First-principles data

lead hexafluorosilicate (R$\bar{3}$) | r²SCAN | energy required to liberate one F$_{2}$ molecule: 8.34 eV per molecule | first-stage gravimetric F$_{2}$ release capacity: 10.9 %
D022 titanium trialuminide, +1.6% strain applied along the [001] axis | LDA | min. optical phonon freq. at Γ (imag. as negative): 195.1 cm^-1
CsFeO2 (I-42d), transition: Néel | r2SCAN+rVV10 fit to orders, mean field | Néel temperature in the mean-field approximation from a fit to the energies of magnetic configurations: 1968 K
B2 N1 P1 (P$\bar{4}$m2) | LDA | elastic tensor component C$_{13}$: 123.9 GPa | elastic tensor component C$_{33}$: 525.0 GPa | elastic tensor component C$_{44}$: 258.7 GPa | VRH Poisson's ratio: 0.148 | estimated Vickers hardness (empirical correlation): 33.62 GPa | polycrystalline longitudinal elastic wave velocity v$_{l}$: 12.82 km/s